Calculated properties

PBEsol+DMFT predicts that VHg2 (I4/mmm) has a computed bandgap energy of 0.00 eV.